Compound	Space group	Case	Functional	Remark	Result
La2Cu2O2TeS	P4mm	self-trapped electron polaron	r2SCAN	no self-trapped carrier was found	self-trapping energy E_ST 0.00 eV
Ga3AlN4	Pm	hole trapped by its own lattice distortion	r2SCAN	no self-trapped carrier was found	self-trapping energy E_ST 0.00 eV
scandium tellurate	P42/mnm	self-trapped electron polaron	r2SCAN	-	self-trapping energy E_ST 0.73 eV; energy level below the conduction band minimum 2.00 eV; lattice deformation energy 1.27 eV; hopping barrier 0.41 eV
Mg2ZnO3	Cmc21	hole trapped by its own lattice distortion	r2SCAN	-	self-trapping energy E_ST 0.38 eV; level energy relative to the VBM (E − E_VBM) 0.98 eV; lattice deformation energy 0.60 eV
BaYAgSe3	Cmcm	hole trapped by its own lattice distortion	r²SCAN+rVV10	no self-trapped carrier was found	self-trapping energy E_ST 0.00 eV
InGa3O6	Cm	self-trapped electron	r2SCAN	The perfect crystal gains by a distortion that a defect or a carrier set off in another calculation, so it is probably unstable at 0 K, and these numbers are for the undistorted form; no self-trapped carrier was found	self-trapping energy E_ST 0.00 eV
YWN3	P21/m	hole trapped by its own lattice distortion	r2SCAN	-	self-trapping energy E_ST 0.14 eV; level energy relative to the VBM (E − E_VBM) 0.60 eV; lattice deformation energy 0.46 eV
Cd4Al6MoO16	I-43m	self-trapped electron	r2SCAN	no self-trapped carrier was found	self-trapping energy E_ST 0.00 eV
Ag2HgGeS4	Pc	self-trapped electron polaron	r2SCAN	no self-trapped carrier was found	self-trapping energy E_ST 0.00 eV
double perovskite Sr2DyNbO6	-	self-trapped electron polaron	r2SCAN	-	self-trapping energy E_ST 0.33 eV; energy level below the conduction band minimum 1.20 eV; lattice deformation energy 0.87 eV
Ba3ZnPtO6	R-3c	hole trapped by its own lattice distortion	r2SCAN	-	self-trapping energy E_ST 0.35 eV; level energy relative to the VBM (E − E_VBM) 0.95 eV; lattice deformation energy 0.60 eV
Na14Cd2O9	P-3	self-trapped electron polaron	r2SCAN	no self-trapped carrier was found	self-trapping energy E_ST 0.00 eV
Ba2Ga6O11	Pnnm	self-trapped electron polaron	r2SCAN	no self-trapped carrier was found	self-trapping energy E_ST 0.00 eV
BaYCuTe2Se	Cmcm	self-trapped electron	r²SCAN+rVV10	no self-trapped carrier was found	self-trapping energy E_ST 0.00 eV
HP2-SiS2	P21/c	self-trapped electron	r2SCAN	no self-trapped carrier was found	self-trapping energy E_ST 0.00 eV
Sr2GaSbO6	I4/m	self-trapped hole	r2SCAN	-	self-trapping energy E_ST 0.35 eV; level energy relative to the VBM (E − E_VBM) 1.30 eV; lattice deformation energy 0.95 eV